Computed values

LDA run on orthorhombic Rh2CdCu3 [Cmmm] finished: unit-cell volume = 155.4 Å³, number of atoms in the cell = 12, volume per atom = 12.95 Å³
r2SCAN run on orthorhombic Y4ZnSn3 [Pmm2] finished: conventional cell volume (Z = 1) = 214.3 Å³, volume per atom = 26.79 Å³
r²SCANh run on monoclinic AuTi15O32 [C2/m] finished: conventional cell volume (Z = 2) = 999.4 Å³
vdW-DF2 run on trigonal KNaSbH [P3m1] finished: conventional cell volume (Z = 1) = 123.4 Å³
PBE run on orthorhombic BiVO4 [Ama2] finished: volume of the conventional unit cell = 388.8 Å³, number of atoms in the cell = 24, volume per atom = 16.20 Å³
r2SCAN run on triclinic CdSnGePAs [P1] finished: cell volume = 120.7 Å³, number of atoms in the cell = 5, volume per atom = 24.14 Å³
TPSS run on trigonal TlAlPAs [P3m1] finished: conventional cell volume = 102.0 Å³, number of formula units Z = 1
r2SCAN run on hexagonal AgCd2AlS4 [P-6m2] finished: volume of the conventional unit cell (8 atoms) = 178.7 Å³
mBEEF run on Ga3BN3P [Cm] finished: volume of the unit cell = 188.5 Å³, number of formula units Z = 2, volume per atom = 11.78 Å³
PET-OMat-S (machine-learned potential) run on monoclinic In3Ga4AlP8 [Pm] finished: conventional cell volume = 365.3 Å³, number of formula units Z = 1
PET-OMAD-S (machine-learned potential) run on orthorhombic B3N2P [Imm2] finished: unit cell volume = 91.48 Å³, number of formula units Z = 2
r2SCAN run on tetragonal Mo3Mn [P4/nmm] finished: cell volume (8 atoms) = 121.8 Å³
SevenNet-l3i5 (machine-learned potential) run on AuCu3-type ScIn3 finished: volume of the unit cell = 93.35 Å³, number of formula units Z = 1
BEEF-vdW run on trigonal Au5In4Bi [P3m1] finished: cell volume (Z = 1) = 253.7 Å³
r2SCAN run on orthorhombic YCoGe2 [Cmcm] finished: volume of the unit cell (16 atoms) = 280.2 Å³, volume per atom = 17.51 Å³
PBEsol run on rhombohedral Si3Ge11 [R3m] finished: unit cell volume (hexagonal axes) = 929.6 Å³, number of atoms in the cell = 42
MS2 run on monoclinic Hg2SO4 [P2/c] finished: conventional cell volume = 238.3 Å³, number of atoms in the cell = 14
SCAN run on rhombohedral BaNiCu2 [R-3m] finished: unit cell volume (hexagonal axes) = 242.7 Å³, number of formula units Z = 3, volume per atom = 20.22 Å³
optB88-vdW run on CaPdAlSi2 [I-4m2] finished: volume of the unit cell = 178.0 Å³, number of atoms in the cell = 10, volume per atom = 17.80 Å³
HSE06+D3(BJ) run on trigonal Ti3S2Se4 [P3m1] finished: unit-cell volume = 175.1 Å³, number of atoms in the cell = 9
PBEsol run on rhombohedral LiNCO [R3m] finished: unit cell volume (hexagonal axes) = 128.3 Å³, number of formula units Z = 3
r2SCAN run on TiBe [Pm-3m] finished: unit-cell volume (Z = 1) = 25.10 Å³
LDA run on cubic ordered Ba0.5Ca0.5Au [Fm-3m] finished: unit cell volume (16 atoms) = 411.6 Å³, volume per atom = 25.73 Å³
r2SCAN run on monoclinic WPd2Pt2 [C2/m] finished: unit cell volume (Z = 2) = 150.0 Å³, volume per atom = 15.00 Å³
PBEsol+D3(BJ) run on orthorhombic ordered Sr0.75Ca0.25Te [Cmmm] finished: cell volume = 535.2 Å³, number of atoms in the cell = 16
PBEsol run on orthorhombic Mg3CdS3Se [Pmmm] finished: unit cell volume = 149.8 Å³, number of formula units Z = 1
r2SCAN run on elpasolite Cs2NaLaF6 finished: unit cell volume = 791.6 Å³, number of atoms in the cell = 40, volume per atom = 19.79 Å³
r2SCAN run on rhombohedral Ni2AuSn2Sb2 [R-3m] finished: unit cell volume (hexagonal axes, 21 atoms) = 425.2 Å³, volume per atom = 20.25 Å³
r2SCAN run on cubic ZrRuSb [F-43m] finished: volume of the unit cell = 251.8 Å³, number of formula units Z = 4
r²SCAN+rVV10 run on cubic YSc3C3 [P2_13] finished: unit cell volume (Z = 4) = 402.1 Å³
r²SCAN+rVV10 run on rhombohedral Sc6F11 [R-3m] finished: cell volume V (hexagonal axes) = 1521 Å³, number of atoms in the cell = 51, volume per atom = 29.82 Å³
PET-OMat-S (machine-learned potential) run on monoclinic Pt5Ni3Ge2Si6 [Pm] finished: volume of the conventional unit cell = 232.2 Å³, number of formula units Z = 1